Simulation summary

| Crystal | Symmetry | Functional | Result |
|---|---|---|---|
| monoclinic GaPdBa | C2/m | r²SCAN | unscreened plasma energy of free electrons 3.48 eV; least unscreened plasma energy over polarisations 2.21 eV; lowest plasmon 8.99 eV; plasmonic quality −ε1/ε2 at 633 nm 0.79; sunlight absorbed by an opaque piece 41 %; daylight through a 10 nm film 44 % |
| orthorhombic Bi$_2$OS$_2$ | Ibam | r2SCAN shifted to the HSE06 gap + SOC | refractive index at long wavelengths 3.55; electronic permittivity 12.6; refractive index at 589 nm 4.75; birefringence at long wavelengths 0.770; birefringence at 589 nm 1.646; onset of direct absorption at 1 per μm 1.74 eV |
| triclinic Co$_2$Sc$_{13}$ | P$\bar{1}$ | r²SCAN | field gradient Vzz (Co) -1.72 ×10²¹ V/m²; field gradient's asymmetry (Co) 0.77; quadrupole coupling size (Co) 17.5 MHz; highest NQR line (Co) 3.51 MHz |
| tetragonal La$_2$CuN$_2$ | I4/mmm | GGA-PBEsol | formation energy -1.1 eV/atom |
| monoclinic PuUSr$_2$O$_6$ | P2$_1$/c | r2SCAN+U | net magnetic moment 0.6 μB/atom |
| rhombohedral NpNiAg$_2$O$_6$ | R$\bar{3}$ | HSE | calculated gap of one spin 2.51 eV |
| rhombohedral Al$_3$PtTa$_2$ | R$\bar{3}$m | r²SCAN | interband ε2 (0.5 eV) 39; interband ε2 (0.75 eV) 25; interband ε2 (1 eV) 27; interband ε2 (1.25 eV) 28; interband ε2 (1.5 eV) 31; interband ε2 (2 eV) 22 |
| orthorhombic Sn$_4$PdSr | Cmcm | r²SCAN | plasma frequency 4.52 eV; rms Fermi velocity 6.41 ×10⁵ m/s; resistivity times mean free path 16.8 ×10⁻¹⁶ Ω m²; lowest plasma frequency 4.21 eV; highest plasma frequency 4.68 eV; resistivity times mean free path along best axis 15.5 ×10⁻¹⁶ Ω m² |